Simulation summary

| formula | symmetry | functional | unit cell volume [Å³] | number of atoms in the cell |
|---|---|---|---|---|
| monoclinic Sn3GeS2Se6 | Pm | rVV10 | 303.5 | 12 |
| monoclinic CdLiCl3 | C2/m | r²SCAN+D3(BJ) | 487.6 | 20 |